Computed values

[DFT (r2SCAN)] Ti₂FeNi (space group P4/mmm): Vzz(Ni) = 0.34 ×10²¹ V/m², EFG asymmetry parameter η at the Ni site = 0.00, absolute value of eQV_zz/h at the nickel nucleus = 1.33 MHz, highest nuclear quadrupole resonance frequency of nickel = 0.663 MHz
[r2SCAN+U] MnFe(BO₃)₂ (space group P1̄): Vzz(Mn) = -4.96 ×10²¹ V/m², EFG asymmetry parameter η at the Mn site = 0.18, absolute value of eQV_zz/h at the manganese nucleus = 39.6 MHz, highest nuclear quadrupole resonance frequency of manganese = 11.8 MHz, Vzz(Fe) = -6.62 ×10²¹ V/m², EFG asymmetry parameter η at the Fe site = 0.21
[DFT (r2SCAN)] Cu2Cd Laves phase (space group P63/mmc): Vzz(Cd) = -3.77 ×10²¹ V/m², EFG asymmetry parameter η at the Cd site = 0.00
[r2SCAN+rVV10] C24H42Br2N2S2Si2 (space group P-1): Vzz(N) = -8.71 ×10²¹ V/m², EFG asymmetry parameter η at the N site = 0.07, absolute value of eQV_zz/h at the nitrogen nucleus = 4.31 MHz, highest nuclear quadrupole resonance frequency of nitrogen = 3.31 MHz, Vzz(Si) = 3.43 ×10²¹ V/m², EFG asymmetry parameter η at the Si site = 0.24